- TiV$_{5}$W$_{3}$Ag(001) surface (P4/nmm, tetragonal): PET-MAD adsorption energy of whole H2O by a learned potential, which relaxed the structures -0.38 eV